BaLaCuO$_{3}$ (130) (Cmcm, No. 63), outermost layer O, subsurface CuO$_{2}$, from the bulk band edges | r2SCAN | E$_{vac}$ − E$_{VBM}$ 3.77 eV